First-principles data

Nb14MoPd in P4/mmm was studied in r2SCAN meta-GGA, where its nearest neighbours (Nb–Mo) equals 2.81 Å, its nearest neighbours (Nb–Nb) equals 2.82 Å and its nearest neighbours (Nb–Pd) equals 2.86 Å.
Pa2Br8F in Immm was studied in r2SCAN+rVV10, where its largest spin moment within a sphere equals 0.45 μB.
Within r2SCAN+rVV10, Ge4SiSe6 in Cc is found to have a gap slope with pressure of -88.0 meV/GPa, a calculated gap slope with log volume of 2.02 eV and a hydrostatic bulk modulus of 23.0 GPa.
CuInGa4Te8 in P-42m was studied in r2SCAN meta-GGA (remark: without LO-TO splitting), where its highest zone-center phonon frequency equals 233 cm-1.